{"compound": "HfPt6Sn", "space_group": "P4/mmm", "method": "DFT-r2SCAN", "remark": "metallic, and in good metals electrons carry most of the heat", "B/G ratio": 2.81, "longitudinal acoustic velocity [km s⁻¹]": 4.25, "shear sound velocity [km s⁻¹]": 2.09, "mean acoustic wave velocity [km s⁻¹]": 2.35, "Debye temperature [K]": 276, "κL,min [W/(m·K)]": 0.73}
{"compound": "Sc10As3Se3", "space_group": "P-62m", "method": "DFT-r2SCAN", "remark": "metallic, and in good metals electrons carry most of the heat", "B/G ratio": 1.69, "longitudinal acoustic velocity [km s⁻¹]": 5.76, "shear sound velocity [km s⁻¹]": 3.31, "mean acoustic wave velocity [km s⁻¹]": 3.68, "Debye temperature [K]": 408, "κL,min [W/(m·K)]": 0.96}
{"compound": "HfRhP", "space_group": "Pnma", "method": "DFT-r2SCAN", "remark": "metallic, and in good metals electrons carry most of the heat", "B/G ratio": 2.01, "longitudinal acoustic velocity [km s⁻¹]": 5.62, "shear sound velocity [km s⁻¹]": 3.07, "mean acoustic wave velocity [km s⁻¹]": 3.43, "Debye temperature [K]": 414, "κL,min [W/(m·K)]": 1.1}
{"compound": "Sr2MgRh4Sn3", "space_group": "P-4m2", "method": "DFT-r2SCAN", "remark": "metallic, and in good metals electrons carry most of the heat", "B/G ratio": 2.99, "longitudinal acoustic velocity [km s⁻¹]": 4.30, "shear sound velocity [km s⁻¹]": 2.07, "mean acoustic wave velocity [km s⁻¹]": 2.33, "Debye temperature [K]": 248, "κL,min [W/(m·K)]": 0.60}
{"compound": "SrNiAl4Si2", "space_group": "P4/mmm", "method": "DFT-r2SCAN", "remark": "metallic, and in good metals electrons carry most of the heat", "B/G ratio": 1.47, "longitudinal acoustic velocity [km s⁻¹]": 6.91, "shear sound velocity [km s⁻¹]": 4.12, "mean acoustic wave velocity [km s⁻¹]": 4.56, "Debye temperature [K]": 522, "κL,min [W/(m·K)]": 1.2}
{"compound": "YSc2ZrS4", "space_group": "P2/m", "method": "DFT-r2SCAN", "remark": "metallic, and in good metals electrons carry most of the heat", "B/G ratio": 2.02, "longitudinal acoustic velocity [km s⁻¹]": 6.45, "shear sound velocity [km s⁻¹]": 3.52, "mean acoustic wave velocity [km s⁻¹]": 3.93, "Debye temperature [K]": 442, "κL,min [W/(m·K)]": 1.1}
{"compound": "SrMg2NiF8", "space_group": "Cmmm", "method": "r²SCAN+U", "B/G ratio": 2.64, "longitudinal acoustic velocity [km s⁻¹]": 6.11, "shear sound velocity [km s⁻¹]": 3.07, "mean acoustic wave velocity [km s⁻¹]": 3.44, "Debye temperature [K]": 438, "κL,min [W/(m·K)]": 1.2}
{"compound": "Ru2MoSi", "space_group": "P4/mmm", "method": "DFT-r2SCAN", "remark": "metallic, and in good metals electrons carry most of the heat", "B/G ratio": 1.92, "longitudinal acoustic velocity [km s⁻¹]": 7.05, "shear sound velocity [km s⁻¹]": 3.90, "mean acoustic wave velocity [km s⁻¹]": 4.35, "Debye temperature [K]": 545, "κL,min [W/(m·K)]": 1.5}
{"compound": "LaY3Au2", "space_group": "Pmc21", "method": "DFT-r2SCAN", "remark": "metallic, and in good metals electrons carry most of the heat", "B/G ratio": 2.91, "longitudinal acoustic velocity [km s⁻¹]": 3.31, "shear sound velocity [km s⁻¹]": 1.61, "mean acoustic wave velocity [km s⁻¹]": 1.81, "Debye temperature [K]": 178, "κL,min [W/(m·K)]": 0.40}
{"compound": "MgCo2V2O8", "space_group": "C2/m", "method": "r²SCAN+U", "B/G ratio": 2.14, "longitudinal acoustic velocity [km s⁻¹]": 7.10, "shear sound velocity [km s⁻¹]": 3.81, "mean acoustic wave velocity [km s⁻¹]": 4.26, "Debye temperature [K]": 570, "κL,min [W/(m·K)]": 1.7}
{"compound": "Sc3Mn2Si3", "space_group": "Cmcm", "method": "DFT-r2SCAN", "remark": "metallic, and in good metals electrons carry most of the heat", "B/G ratio": 1.32, "longitudinal acoustic velocity [km s⁻¹]": 7.02, "shear sound velocity [km s⁻¹]": 4.31, "mean acoustic wave velocity [km s⁻¹]": 4.76, "Debye temperature [K]": 551, "κL,min [W/(m·K)]": 1.3}
{"compound": "Pt2Cu2Ge", "space_group": "R-3m", "method": "DFT-r2SCAN", "remark": "metallic, and in good metals electrons carry most of the heat", "B/G ratio": 3.49, "longitudinal acoustic velocity [km s⁻¹]": 4.33, "shear sound velocity [km s⁻¹]": 1.97, "mean acoustic wave velocity [km s⁻¹]": 2.22, "Debye temperature [K]": 276, "κL,min [W/(m·K)]": 0.80}
{"compound": "Ba2YAlS5", "space_group": "Cmc21", "method": "r²SCAN+rVV10", "B/G ratio": 1.89, "longitudinal acoustic velocity [km s⁻¹]": 4.54, "shear sound velocity [km s⁻¹]": 2.53, "mean acoustic wave velocity [km s⁻¹]": 2.82, "Debye temperature [K]": 283, "κL,min [W/(m·K)]": 0.61}
{"compound": "CaCu4Zn", "space_group": "F-43m", "method": "DFT-r2SCAN", "remark": "metallic, and in good metals electrons carry most of the heat", "B/G ratio": 3.48, "longitudinal acoustic velocity [km s⁻¹]": 4.43, "shear sound velocity [km s⁻¹]": 2.02, "mean acoustic wave velocity [km s⁻¹]": 2.27, "Debye temperature [K]": 277, "κL,min [W/(m·K)]": 0.79}
{"compound": "Sc3RhAl3Ge2", "space_group": "P-62m", "method": "DFT-r2SCAN", "remark": "metallic, and in good metals electrons carry most of the heat", "B/G ratio": 1.37, "longitudinal acoustic velocity [km s⁻¹]": 6.73, "shear sound velocity [km s⁻¹]": 4.09, "mean acoustic wave velocity [km s⁻¹]": 4.52, "Debye temperature [K]": 520, "κL,min [W/(m·K)]": 1.2}
{"compound": "Ca2InSn2", "space_group": "P4/mbm", "method": "DFT-r2SCAN", "remark": "metallic, and in good metals electrons carry most of the heat", "B/G ratio": 1.89, "longitudinal acoustic velocity [km s⁻¹]": 3.80, "shear sound velocity [km s⁻¹]": 2.12, "mean acoustic wave velocity [km s⁻¹]": 2.36, "Debye temperature [K]": 229, "κL,min [W/(m·K)]": 0.48}
{"compound": "bayerite alumina trihydrate", "method": "r²SCAN+rVV10", "B/G ratio": 2.34, "longitudinal acoustic velocity [km s⁻¹]": 6.19, "shear sound velocity [km s⁻¹]": 3.23, "mean acoustic wave velocity [km s⁻¹]": 3.61, "Debye temperature [K]": 559, "κL,min [W/(m·K)]": 1.9}
{"compound": "ZnGa2GeN4", "space_group": "I-42m", "method": "DFT-r2SCAN", "B/G ratio": 1.78, "longitudinal acoustic velocity [km s⁻¹]": 7.42, "shear sound velocity [km s⁻¹]": 4.21, "mean acoustic wave velocity [km s⁻¹]": 4.68, "Debye temperature [K]": 620, "κL,min [W/(m·K)]": 1.7}
{"compound": "Ba2Mg3In2", "space_group": "C2/m", "method": "DFT-r2SCAN", "remark": "metallic, and in good metals electrons carry most of the heat", "B/G ratio": 1.71, "longitudinal acoustic velocity [km s⁻¹]": 3.45, "shear sound velocity [km s⁻¹]": 1.98, "mean acoustic wave velocity [km s⁻¹]": 2.19, "Debye temperature [K]": 204, "κL,min [W/(m·K)]": 0.40}
{"compound": "benitoite-type BaTiGe3O9", "method": "DFT-r2SCAN", "B/G ratio": 2.22, "longitudinal acoustic velocity [km s⁻¹]": 6.17, "shear sound velocity [km s⁻¹]": 3.27, "mean acoustic wave velocity [km s⁻¹]": 3.66, "Debye temperature [K]": 445, "κL,min [W/(m·K)]": 1.2}
{"compound": "TiTaMo6", "space_group": "P4/mmm", "method": "DFT-r2SCAN", "remark": "metallic, and in good metals electrons carry most of the heat", "B/G ratio": 2.60, "longitudinal acoustic velocity [km s⁻¹]": 5.92, "shear sound velocity [km s⁻¹]": 2.98, "mean acoustic wave velocity [km s⁻¹]": 3.34, "Debye temperature [K]": 396, "κL,min [W/(m·K)]": 1.0}
{"compound": "Pd9GaSn2", "space_group": "I4mm", "method": "DFT-r2SCAN", "remark": "metallic, and in good metals electrons carry most of the heat", "B/G ratio": 3.48, "longitudinal acoustic velocity [km s⁻¹]": 4.56, "shear sound velocity [km s⁻¹]": 2.08, "mean acoustic wave velocity [km s⁻¹]": 2.34, "Debye temperature [K]": 280, "κL,min [W/(m·K)]": 0.78}
{"compound": "Mg3Pd12In", "space_group": "P4/mmm", "method": "DFT-r2SCAN", "remark": "metallic, and in good metals electrons carry most of the heat", "B/G ratio": 3.52, "longitudinal acoustic velocity [km s⁻¹]": 4.54, "shear sound velocity [km s⁻¹]": 2.06, "mean acoustic wave velocity [km s⁻¹]": 2.32, "Debye temperature [K]": 278, "κL,min [W/(m·K)]": 0.78}
{"compound": "V6ZnAl5", "space_group": "Immm", "method": "DFT-r2SCAN", "remark": "metallic, and in good metals electrons carry most of the heat", "B/G ratio": 1.42, "longitudinal acoustic velocity [km s⁻¹]": 6.86, "shear sound velocity [km s⁻¹]": 4.14, "mean acoustic wave velocity [km s⁻¹]": 4.57, "Debye temperature [K]": 558, "κL,min [W/(m·K)]": 1.4}